First-principles data

Q: What does LDA give for GaPd2Cu (space group Fm-3m)?
A: The unit-cell volume (Z = 4) is 209.5 Å³ and the volume per atom is 13.09 Å³.

Q: What does r²SCAN+rVV10 give for C<sub>12</sub>H<sub>18</sub>N<sub>4</sub>NiO<sub>3</sub> (space group No. 2)?
A: The conventional cell volume (76 atoms) is 605.7 Å³.

Q: What does r²SCAN+rVV10 give for NaInThBr<sub>6</sub> (space group No. 163)?
A: The conventional cell volume is 652.3 Å³ and the number of atoms in the cell is 18.

Q: What does WC give for L12 Pt<sub>3</sub>Ga (space group No. 221)?
A: The conventional cell volume is 59.71 Å³, the number of formula units Z is 1 and the volume per atom is 14.93 Å³.

Task: estimate the PBEsol result for Mg<sub>10</sub>GeBi (space group No. 5).
Answer: cell volume (Z = 2) 540.8 Å³

Task: estimate the r2SCAN result for NaSnN (space group No. 129).
Answer: unit cell volume (Z = 2) 118.0 Å³

Task: estimate the SevenNet-0+D3(BJ) (machine-learned potential) result for SbVO<sub>4</sub> (space group No. 5).
Answer: conventional cell volume (12 atoms) 191.0 Å³

Q: What does EAM (force field) give for PtCu (space group No. 221)?
A: The volume of the conventional unit cell is 24.92 Å³, the number of atoms in the cell is 2 and the volume per atom is 12.46 Å³.

Q: What does MS2 give for K<sub>2</sub>SnSeTe (space group No. 11)?
A: The unit cell volume (Z = 2) is 389.8 Å³.

Task: estimate the HSE06+D3 result for SrCd<sub>2</sub>I<sub>6</sub> (space group No. 164).
Answer: conventional cell volume (9 atoms) 330.8 Å³ and volume per atom 36.76 Å³

Q: What does r2SCAN give for Hf<sub>3</sub>ZrIn<sub>2</sub>C<sub>2</sub> (space group No. 156)?
A: The volume of the unit cell is 142.3 Å³ and the number of formula units Z is 1.

Q: What does r²SCAN+D3(BJ) give for defect chalcopyrite ZnGa<sub>2</sub>Se<sub>4</sub>?
A: The unit cell volume (Z = 2) is 331.6 Å³.